Calculated properties

- ordered BaTe$_{0.25}$Se$_{0.25}$S$_{0.5}$ (P2/m, monoclinic), 300 K: r2SCAN+rVV10 lattice thermal conductivity (a) 3.2 W/(m K), lattice thermal conductivity (b) 3.4 W/(m K), lattice thermal conductivity (c) 3.2 W/(m K)
- Eu<sub>5</sub>Ru<sub>2</sub>O<sub>12</sub> (C2/m), absolute temperature 600 K: r2SCAN meta-GGA lattice thermal conductivity 4.2 W/(m K), isotopically pure lattice thermal conductivity 4.2 W/(m K), lattice thermal conductivity in 100 nm grains 3.1 W/(m K), lattice thermal diffusivity 1.5 mm²/s, isochoric heat capacity 2.83 MJ/(m³ K), heat capacity weighted anharmonic linewidth percent of frequency 2.9
- CsTbSiS<sub>4</sub> (P2<sub>1</sub>2<sub>1</sub>2<sub>1</sub>), absolute temperature 600 K: r2SCAN+rVV10 lattice thermal conductivity 0.58 W/(m K), isotopically pure lattice thermal conductivity 0.59 W/(m K), lattice thermal conductivity in 100 nm grains 0.53 W/(m K), lattice thermal diffusivity 0.39 mm²/s, isochoric heat capacity 1.51 MJ/(m³ K), heat capacity weighted anharmonic linewidth percent of frequency 4.6
- 2H-lead diiodide, absolute temperature 300 K: r2SCAN+rVV10 lattice thermal conductivity (a) 1.0 W/(m K), lattice thermal conductivity (b) 1.0 W/(m K), lattice thermal conductivity (c) 0.50 W/(m K)
- Yb<sub>2</sub>CuGe<sub>4</sub>O<sub>12</sub> (P-1), absolute temperature 600 K: r2SCAN meta-GGA lattice thermal conductivity (a) 2.1 W/(m K), lattice thermal conductivity (b) 2.3 W/(m K), lattice thermal conductivity (c) 2.1 W/(m K)
- MnGe<sub>2</sub>F<sub>6</sub> (P2<sub>1</sub>/c), absolute temperature 300 K: r2SCAN+U lattice thermal conductivity 1.1 W/(m K), isotopically pure lattice thermal conductivity 1.1 W/(m K), lattice thermal conductivity in 100 nm grains 0.98 W/(m K), lattice thermal diffusivity 0.49 mm²/s, isochoric heat capacity 2.18 MJ/(m³ K), heat capacity weighted anharmonic linewidth percent of frequency 6.9
- pyrolusite (manganese dioxide), absolute temperature 300 K: r2SCAN+U lattice thermal conductivity (a) 49 W/(m K), lattice thermal conductivity (b) 49 W/(m K), lattice thermal conductivity (c) 94 W/(m K) [experimental value: MnO2 (phase not stated): thermal conductivity = 7.234 W/(m K) (298 K)]
- NbV<sub>3</sub>O<sub>8</sub> (Cm), absolute temperature 600 K: r2SCAN+U lattice thermal conductivity (a) 2.8 W/(m K), lattice thermal conductivity (b) 4.3 W/(m K), lattice thermal conductivity (c) 2.9 W/(m K)
- zircon dysprosium vanadate, absolute temperature 600 K: r2SCAN meta-GGA lattice thermal conductivity 4.2 W/(m K), isotopically pure lattice thermal conductivity 4.2 W/(m K), lattice thermal conductivity in 100 nm grains 3.4 W/(m K), lattice thermal diffusivity 1.5 mm²/s, isochoric heat capacity 2.84 MJ/(m³ K), heat capacity weighted anharmonic linewidth percent of frequency 4.4
- DyBi2O4I (P4/mmm), at 300 K: r2SCAN meta-GGA lattice thermal conductivity 5.6 W/(m K), isotopically pure lattice thermal conductivity 5.6 W/(m K), lattice thermal conductivity in 100 nm grains 4.2 W/(m K), lattice thermal diffusivity 2.9 mm²/s, isochoric heat capacity 1.94 MJ/(m³ K), heat capacity weighted anharmonic linewidth percent of frequency 3.0
- Cs<sub>3</sub>Na<sub>2</sub>SnP<sub>3</sub> (Cmce), absolute temperature 300 K: r2SCAN+rVV10 lattice thermal conductivity 0.90 W/(m K), isotopically pure lattice thermal conductivity 0.90 W/(m K), lattice thermal conductivity in 100 nm grains 0.70 W/(m K), lattice thermal diffusivity 0.71 mm²/s, isochoric heat capacity 1.27 MJ/(m³ K), heat capacity weighted anharmonic linewidth percent of frequency 2.3
- KTbS2 (R-3m), at 300 K: r2SCAN+rVV10 lattice thermal conductivity (a) 6.2 W/(m K), lattice thermal conductivity (b) 6.2 W/(m K), lattice thermal conductivity (c) 3.0 W/(m K)